C6H18N8O6S2 (space group P-1) | r²SCAN+rVV10 | shortest H–O distance 0.98 Å | shortest H–N distance 1.01 Å | shortest C–O distance 1.24 Å | shortest C–N distance 1.32 Å | shortest C–S distance 1.68 Å
Cs2Rb2ZnAs2 (space group R-3m) | r²SCAN+rVV10 | shortest Zn–As distance 2.28 Å | shortest Cs–As distance 3.62 Å | shortest Rb–As distance 3.62 Å
NaIn2UCl6 (space group R3) | r²SCAN+U | shortest U–Cl distance 2.76 Å | shortest Na–Cl distance 2.77 Å | shortest In–Cl distance 3.14 Å
La2Rh3AuAs4 (space group P-4m2) | DFT-r2SCAN | shortest Rh–As distance 2.44 Å | shortest Au–As distance 2.62 Å | shortest La–As distance 3.27 Å
LuUF6 (space group Fm-3m) | r²SCAN+U | shortest Lu–F distance 2.13 Å | shortest U–F distance 2.33 Å
Ce3Sn (space group Pm-3m) | DFT-r2SCAN | NN Ce–Ce separation 3.45 Å | shortest Ce–Sn distance 3.45 Å
K2SrP4O12 (space group I-4) | DFT-r2SCAN | shortest P–O distance 1.48 Å | shortest Sr–O distance 2.50 Å | shortest K–O distance 2.78 Å
FeIn2Te4 (space group I-42m) | r²SCAN+rVV10 | shortest Fe–Te distance 2.63 Å | shortest In–Te distance 2.81 Å
Ba2Ag3Zn4Ga (space group P-4m2) | DFT-r2SCAN | shortest Ag–Zn distance 2.65 Å | shortest Zn–Ga distance 2.65 Å | shortest Ba–Ag distance 3.52 Å
Ce2Ir3Be (space group R-3m) | DFT-r2SCAN | shortest Ir–Be distance 2.49 Å | shortest Ce–Ir distance 2.86 Å
SrRh2Ga3 (space group Cmcm) | DFT-r2SCAN | shortest Rh–Ga distance 2.47 Å | shortest Sr–Ga distance 3.15 Å
Fr2PoBr4Cl2 (space group I4/mmm) | r²SCAN+rVV10 | shortest Po–Cl distance 2.62 Å | shortest Po–Br distance 2.77 Å | shortest Fr–Cl distance 3.85 Å
SrAg2SbCl8 (space group P2/m) | r²SCAN+rVV10 | shortest Sb–Cl distance 2.56 Å | shortest Ag–Cl distance 2.65 Å | shortest Sr–Cl distance 2.78 Å
TiAu2Zn6 (space group C2/m) | DFT-r2SCAN | shortest Au–Zn distance 2.53 Å | NN Zn–Zn separation 2.55 Å | shortest Ti–Zn distance 2.82 Å
Rh2InAs (space group P21/c) | DFT-r2SCAN | shortest Rh–As distance 2.39 Å | shortest Rh–In distance 2.72 Å
La3PtCu2In3 (space group P-62m) | DFT-r2SCAN | shortest Pt–In distance 2.85 Å | shortest Cu–In distance 2.91 Å | shortest La–Pt distance 3.12 Å
RbLiYI5 (space group C2/c) | r²SCAN+rVV10 | shortest Li–I distance 2.71 Å | shortest Y–I distance 3.01 Å | shortest Rb–I distance 3.56 Å
CuSBr (space group P-3m1) | r²SCAN+rVV10 | NN S–S separation 2.00 Å | shortest Cu–S distance 2.41 Å | shortest Cu–Br distance 2.57 Å
AsTe (space group I4/mmm) | r²SCAN+rVV10 | NN As–As separation 2.46 Å | shortest As–Te distance 2.97 Å
BiMnF5 (space group C2/c) | r²SCAN+U | shortest Mn–F distance 2.12 Å | shortest Bi–F distance 2.19 Å
K2RaIrO4 (space group I-4m2) | DFT-r2SCAN | shortest Ir–O distance 1.91 Å | shortest K–O distance 2.59 Å | shortest Ra–O distance 2.90 Å
Y5Rh2Au2 (space group Cmce) | DFT-r2SCAN | NN Rh–Rh separation 2.74 Å | shortest Y–Rh distance 2.91 Å | shortest Y–Au distance 2.98 Å
Tl3Y3HfTe8 (space group R-3m) | r²SCAN+rVV10 | shortest Hf–Te distance 2.93 Å | shortest Y–Te distance 3.06 Å | shortest Tl–Te distance 3.40 Å
KBaPO4 (space group Pnma) | DFT-r2SCAN | shortest P–O distance 1.54 Å | shortest Ba–O distance 2.70 Å | shortest K–O distance 2.85 Å